DFT results

orthorhombic LaSeCl (space group Pnma) | DFT (PBEsol) (remark: doubtful) | ε_∞ (isotropic average) 7.273 | mean long-wavelength refractive index 2.697
tetragonal BaPr₂In₂O₇ (space group P4₂/mnm) | r2SCAN meta-GGA | bulk-to-shear modulus ratio 2.34 | longitudinal acoustic velocity 5.59 km/s | transverse speed of sound 2.92 km/s | average sound speed v_avg 3.26 km/s | T_Debye 393 K | theoretical minimum κ_L 1.0 W m⁻¹ K⁻¹